crystal, space group, method, bulk modulus [GPa], experiment
Nb2ZrCN2, I4/mmm, DFT (PBEsol), 294, -
TaYON2, Ama2, r2SCAN meta-GGA, 200, -
KCs3I4, Pm-3m, PET-OMAD-S (machine-learned potential), 9, -
2H-CuYO2, -, DFT (PBEsol), 127, -
Ir2Sb, Fm-3m, MACE-MPA-0 (machine-learned potential), 181, -
rock-salt LiBr, -, DFT (PBEsol), 29, "bulk modulus 23.52 GPa (298 K, isothermal)"
Li4I3Cl, Pm-3m, PET-OMAD-S (machine-learned potential), 25, -
Ta6Mg3O11, P-3m1, r2SCAN meta-GGA, 204, -
Sc3Tl, Pm-3m, r2SCAN meta-GGA, 66, -
AlNiTb, P-62m, r2SCAN meta-GGA, 98, -
ZnMgTe2, P-4m2, DFT-LDA, 46, -
NbHfN2, P-6m2, DFT (PBEsol), 305, -